trigonal Cs3Ag2UBr9 (space group P-3m1) was studied in HSE06, where its calculated minimum direct band gap equals 1.87 eV.
non-crystalline aluminum lanthanum titanium oxide (Al0.79La0.16Ti0.05O1.525) was studied in r2SCAN+rVV10 (remark: a learned potential made the glass; this method failed its lab check; its conductivities tend to be low), where its harmonic (Allen-Feldman) thermal conductivity at 600 K equals 1.41 W/m·K.
tetragonal Y5AuIn4 (space group P4/mmm) was studied in r2SCAN, where its elastic stiffness constant C11 equals 87.6 GPa, its elastic stiffness constant C12 equals 50.4 GPa, its elastic stiffness constant C13 equals 59.7 GPa, its elastic stiffness constant C33 equals 82.3 GPa, its elastic stiffness constant C44 equals 45.6 GPa and its elastic stiffness constant C66 equals 42.7 GPa.
Within r2SCAN with spin–orbit coupling, conduction electrons in orthorhombic Sc3TaO7 (space group C2221) is found to have a highest power factor normalised by the relaxation time at 300 K of 8.1 ×10¹⁰ W/(m K² s), a highest power factor normalised by the relaxation time at 600 K of 15 ×10¹⁰ W/(m K² s) and a highest power factor normalised by the relaxation time at 900 K of 16 ×10¹⁰ W/(m K² s).